1. orthorhombic Ru5Co3Ni2 in Amm2, orthorhombic, Amm2 order with 60% unlike pairs: OFR2 DOS near EF (about ±0.2 eV) 1.263 states/eV per atom, spin polarization near the Fermi level -12.70 %, maximum spin magnetic moment on a single atom 1.263 μ_B
2. tetragonal AlBaTe2F in P4/mmm, tetragonal: LDA DOS near EF (about ±0.2 eV) 0.211 states/eV per atom